Calculated properties

formula & space group & system & theory & remark & result \\
\hline
hexagonal TiC & P63/mmc & external pressure of 2 GPa & BLYP & - & near-Fermi-level density of states (DOS, window half-width ≈ 0.2 eV) 0.266 states/eV per atom; mean carrier speed at the Fermi energy 4.007 10⁵ m/s \\
tetragonal AuMn2Hf3 & P4/mmm & - & r2SCAN meta-GGA & - & average Bader charge of Hf 1.11 e; average Bader charge of Mn -0.89 e; average Bader charge of Au -1.55 e \\
barium zinc fluoride (010) covered by gadolinium antimonide (100) & - & - & r²SCAN+rVV10 & - & d_min (film–substrate) 2.35 Å; interface dipole Δ 1.66 eV \\
cadmium diphosphide (010) covered by calcium telluride (100) & - & - & r²SCAN+rVV10 & - & work of separation 0.498 J/m²; d_min (film–substrate) 2.77 Å; interface dipole Δ -0.598 eV \\
La2Ni5C3 & P4/mbm & - & r2SCAN meta-GGA & - & shear elastic modulus 53.3 GPa; Young's modulus 143 GPa; Poisson's ratio ν 0.34; density 7.32 g/cm3; bulk modulus 147 GPa; A^U 0.97 \\
black P & Cmce & interstitial H & r²SCAN+rVV10 with HSE06 band edges & - & (+1/0) thermodynamic transition level above the valence band edge 0.28 eV; (+1/0) thermodynamic transition level below the conduction band edge 0.13 eV \\
monoclinic ZnAg2SiSSe3 & Cm & under biaxial strain of +2.4% in the (001) plane, other dimensions fixed & r2SCAN meta-GGA & - & average nearest-neighbor distance ⟨dNN⟩ 2.359 Å; minimum distance from Se to its nearest neighbors 2.256 Å; d_max from Se to its first coordination shell 2.781 Å \\
trigonal Sn4SSe6Te & P3m1 & [11-20] axis strained uniaxially by +3% & r²SCAN+D3(BJ) & - & unit-cell edge length a 3.837 Å; unit-cell edge length c 24.82 Å; density 5.707 g/cm3; average nearest-neighbor distance ⟨dNN⟩ 2.696 Å; minimum distance from S to its nearest neighbors 2.596 Å; d_max from S to its first coordination shell 2.662 Å \\
triclinic C20H11Br2NO2 & P-1 & - & r²SCAN+rVV10 & - & electron effective mass m* 6.80 mₑ \\
Cs3KSb2O5 & Cm & - & r²SCAN+rVV10 & - & electron effective mass me* along the b direction 1.2 mₑ; me* (6° from [001]) 1.6 mₑ; effective electron mass at 6° to the a* axis 2.9 mₑ \\
TlPHS3 & C2/m & - & r2SCAN meta-GGA & - & Tl 6s electron count per atom (filled states) 2.0; Tl 6s-band center vs. VBM (occupied states) -3.76 eV; Tl 6p electron count per atom (filled states) 0.8; P 3p electron count per atom (filled states) 2.9; H 1s electron count per atom (filled states) 0.6; H 1s-band center vs. VBM (occupied states) -5.88 eV \\
cubic AgCo7 & Fm-3m & cell parameters taken from Co7Cu & r²SCAN+rVV10 & - & near-Fermi-level density of states (DOS, window half-width ≈ 0.2 eV) 0.946 states/eV per atom; electron spin polarization in an energy window around EF -74.11 %; maximum spin magnetic moment on a single atom 1.897 μB \\
P3121 Se(10-10) on Fm-3m CaF2(111) & - & - & r²SCAN+rVV10 & - & work of separation 0.248 J/m²; d_min (film–substrate) 2.90 Å; interface dipole Δ -0.184 eV \\
hexagonal BaGeSi3O9 & P-6c2 & La-on-Ba substitution & r²SCAN with HSE06 band edges & further charges may be stable & zero-phonon line for hole capture in charge state -1 4.87 eV; reorganisation energy λ for hole capture by a centre of charge -1 2.21 eV; mean phonon energy ħω for hole capture at q = -1 53 meV; classical barrier ΔEb for non-radiative hole capture in the -1 charge state 0.80 eV; PL peak position for radiative hole capture by the -1 charge state 2.66 eV; emission FWHM at 300 K for hole capture in charge state -1 0.92 eV \\
orthorhombic ZrTb2S5 & Pnma & - & r2SCAN meta-GGA & 4f levels left out & energy above the convex hull 0.0 meV per atom; density 5.77 g/cm3 \\
cubic Cu4NiHf & F-43m & - & r2SCAN meta-GGA & - & nearest-neighbour Cu–Cu distance 2.37 Å; Ni–Cu nearest-neighbor distance 2.79 Å; Hf–Cu nearest-neighbor distance 2.80 Å \\
monoclinic C3H5BrN2O & P21/c & - & r²SCAN+rVV10 & - & H–N nearest-neighbor distance 1.02 Å; H–O nearest-neighbor distance 1.02 Å; C–H nearest-neighbor distance 1.08 Å; C–N nearest-neighbor distance 1.33 Å; H–Br nearest-neighbor distance 2.06 Å \\
orthorhombic CoIrRuNb & Pmmm & external pressure of 6 GPa & r2SCAN meta-GGA & - & average volume per atom 13.5 A^3/atom \\
tetragonal YTe2(100) surface & P4/nmm & half a plane of YTe2 termination above YTe2 & r²SCAN+rVV10 & - & surface formation energy 0.65 J/m² \\
Mg5Pt6Cu & Immm & - & r2SCAN meta-GGA & - & C44 87.0 GPa; C55 91.5 GPa; C66 87.8 GPa \\
triclinic Ca2Mn(PO4)2·2H2O & P-1 & - & HSE06 hybrid DFT & - & maximum absolute local magnetic moment on Mn (atomic-sphere integration) 4.28 μB \\
indium monoselenide (0001) [P-6m2]/tetragonal hafnium oxide (101) & - & - & r²SCAN+rVV10 with HSE06 band edges & - & valence band offset Ev(InSe) − Ev(HfO2) 2.45 eV; conduction band offset Ec(InSe) − Ec(HfO2) -2.75 eV \\
tetragonal WUK2O6 & I4/mmm & - & r²SCAN+U & - & me* in the ab plane 3.8 mₑ; electron effective mass me* along the c direction 1.6 mₑ \\
monoclinic Nb3K2O5Cl7(100) surface & C2/c & K termination above 3 Cl & r2SCAN meta-GGA & - & azimuthally averaged tensile surface stress -0.1 N/m \\